crystal, symmetry, case, functional, remark, result
I-42d CuGaSe2(103) on I-42m Cu2CdGeSe4(103), -, -, r2SCAN+rVV10 with HSE06 band edges, -, valence band lineup (CuGaSe₂ measured from Cu₂CdGeSe₄) -0.0251 eV; conduction band lineup (CuGaSe₂ measured from Cu₂CdGeSe₄) 0.511 eV
AgSeO₄, Pnma, -, r2SCAN, -, mean Bader basin volume V_Bader of Ag 15.7 Å³; mean Bader basin volume V_Bader of Se 8.6 Å³; mean Bader basin volume V_Bader of O 15.6 Å³
wurtzite GaN, -, chromium substitutional on gallium, "the study of a defect (r2SCAN, against HSE06's band edges)", -, mid-gap defect formation energy in the most favourable chemical-potential limit 0.95 eV
Nb5Bi4, I4/m, -, r2SCAN, -, calculated band-gap energy 0.0 eV
GeSi₂O₂, C2, -, r2SCAN, -, mass per unit volume 3.13 g/cm3; energy relative to the most stable decomposition products 65 meV/atom; cohesive energy Ec 5.53 eV/atom
ZrK₂Rb₂Po₄, P2₁2₁2₁, -, r2SCAN+rVV10, -, total magnetic moment per atom 0.0 μB/atom
Cs₂GeTe₃, C2/m, -, HSE06, -, calculated band-gap energy 1.6 eV
Mo₃Y₂O₁₂, P4̄2₁m, "carbon substitutional on oxygen, site 4e at 0.37 0.87 0.69, in the growth that favours it most", r2SCAN with HSE06 band edges, further charges may be stable, charge-state +3 formation energy (EF at the VB maximum) -2.55 eV; charge-state +2 formation energy (EF at the VB maximum) -0.46 eV; charge-state +1 formation energy (EF at the VB maximum) 2.29 eV; charge-state 0 formation energy (EF at the VB maximum) 5.96 eV; charge-state -1 formation energy (EF at the VB maximum) 9.01 eV; charge-state -2 formation energy (EF at the VB maximum) 13.29 eV